First-principles data

[r2SCAN+rVV10] Mn4SiTe2 (I4/mmm): density = 5.18 g/cm3, energy relative to the most stable decomposition products = 113 meV/atom, crystal binding energy relative to isolated atoms = 3.75 eV per atom
[r2SCAN] GaAs, doped with 10^18.4 cm⁻³ Be, grown at 450 °C with anion share 0.55: log10 of the free hole concentration p in cm⁻³ = 18.40, acceptor binding energy = 0.0202 eV, thermodynamic supersaturation = -0.597 eV